Calculated properties

r²SCAN predicts that Na3AlTe3 in P21/c has a cell volume of 874.4 Å³ and a number of atoms in the cell of 28.

GGA-PBEsol gives GeS2 in Fdd2 a cell volume of 1983 Å³ and a number of formula units Z of 24.

GGA-PBE predicts that NiSi2 in Fm-3m has a cell volume (Z = 4) of 161.4 Å³.

SevenNet-0 (machine-learned potential) gives orthorhombic Ga2La2P2SbAs in Pmm2 a cell volume of 245.0 Å³, a number of formula units Z of 1 and a volume per atom of 30.62 Å³.

MACE-MPA-0 (machine-learned potential) gives wurtzite CdSe in P63mc a cell volume (4 atoms) of 121.2 Å³.

GGA-PBE gives monoclinic ordered Zr0.25Ti0.75Si in Pm a cell volume of 125.6 Å³ and a number of atoms in the cell of 8.

GGA-PBEsol gives rhombohedral Cd3SSe2 in R3 a cell volume (hexagonal axes) of 973.9 Å³, a number of atoms in the cell of 36 and a volume per atom of 27.05 Å³.

PET-OMat-S (machine-learned potential) gives orthorhombic TaZrCo4Si4 in Cmmm a cell volume (Z = 2) of 263.0 Å³ and a volume per atom of 13.15 Å³.

r²SCAN predicts that Cu3AgCd2Si2S4Te4 in C2 has a cell volume (32 atoms) of 770.8 Å³ and a volume per atom of 24.09 Å³.

GGA-PBEsol predicts that monoclinic AlGa2In3N6 in Cm has a cell volume (24 atoms) of 315.9 Å³.

r²SCAN gives orthorhombic PtNi3 in Cmmm a cell volume (Z = 4) of 190.1 Å³.

r²SCAN gives AlCNi3 in Pm-3m a cell volume of 52.33 Å³, a number of atoms in the cell of 5 and a volume per atom of 10.47 Å³.

GGA-PBE gives Ba2TiSnO6 in Fm-3m a cell volume (40 atoms) of 555.3 Å³ and a volume per atom of 13.88 Å³.

PET-OMat-S (machine-learned potential) predicts that tetragonal Ru3V5 in P4/mmm has a cell volume of 107.7 Å³ and a number of atoms in the cell of 8.

GFN1-xTB (tight binding) gives orthorhombic titanium triselenide (TiSe3) in Cmcm a cell volume of 298.6 Å³ and a number of atoms in the cell of 16.

vdW-DF2 predicts that MgLaNi4 in F-43m has a cell volume of 394.9 Å³ and a number of atoms in the cell of 24.

r²SCAN gives tetragonal ordered ZnS0.8Se0.2 in I-4m2 a cell volume (20 atoms) of 403.2 Å³ and a volume per atom of 20.16 Å³.

HSE predicts that monoclinic V2CdCaO7 in C2 has a cell volume (22 atoms) of 318.3 Å³.

GGA-PBEsol gives orthorhombic AlGaAsP in Pmm2 a cell volume of 86.03 Å³, a number of formula units Z of 1 and a volume per atom of 21.51 Å³.

rev-vdW-DF2 gives trigonal Pb2CaBr6 in P312 a cell volume of 316.2 Å³ and a number of formula units Z of 1.

GGA-PBE predicts that LaLuO3 in P3m1 has a cell volume of 74.65 Å³ and a number of atoms in the cell of 5.

r2SCAN+rVV10 predicts that Ag6(TeO6)(O2) in P-1 has a cell volume of 220.7 Å³ and a number of atoms in the cell of 15.

r2SCAN+rVV10 predicts that triclinic TcPdCl6 in P-1 has a cell volume (Z = 1) of 179.5 Å³ and a volume per atom of 22.44 Å³.

GGA-PBEsol gives trigonal CoRuSrO6 in P-31m a cell volume (Z = 2) of 231.1 Å³.